kesterite-type CZGeS
functional: r2SCAN0
unit cell volume: 297.8 Å³
number of formula units Z: 2

ZnCo₂Si₂ (P4/mbm)
functional: r²SCAN
volume of the unit cell (Z = 2): 114.4 Å³